Ba4MnO5 (space group No. 59) | DFT (PBE) | total spin moment 0.00 μB per formula unit
Ta5Ge (space group No. 115) | DFT (r2SCAN) | total spin moment 0.00 μB per formula unit
Hf2Ni21B6 (space group Fm-3m) | DFT (r2SCAN) (remark: the magnetic order is undecided) | total spin moment 0.44 μB per formula unit
NbFe4Al7 (space group No. 123) | DFT (r2SCAN) | total spin moment 1.6 μB per formula unit
RuGa3 (space group P42/mnm) | DFT (r2SCAN) | total spin moment 0.00 μB per formula unit
Al3VO6 (space group C2/c) | r2SCAN+U | total spin moment 0.00 μB per formula unit
Hf2CoNi9 (space group No. 123) | DFT (r2SCAN) | total spin moment 4.38 μB per formula unit
CrRh18Zn10B8 (space group No. 127) | DFT (r2SCAN) | total spin moment 0.00 μB per formula unit
ZrNb3Mn6Fe2 (space group No. 156) | DFT (r2SCAN) | total spin moment 0.00 μB per formula unit
Sr18AgAu32 (space group Pmm2) | r2SCAN+rVV10 | total spin moment 0.00 μB per formula unit
Mg4SiN4 (space group No. 63) | DFT (r2SCAN) | total spin moment 0.00 μB per formula unit
EuHBr (space group No. 129) | DFT (r2SCAN) | total spin moment 7.00 μB per formula unit
CrB (space group No. 63) | RPBE | total spin moment 0.00 μB per formula unit
MnCoSn (space group No. 194) | optB86b-vdW | total spin moment 3.40 μB per formula unit
BiAlO3 (space group No. 19) | DFT (r2SCAN) | total spin moment 0.00 μB per formula unit
GaNb3N6 (space group No. 1) | DFT (r2SCAN) | total spin moment 0.00 μB per formula unit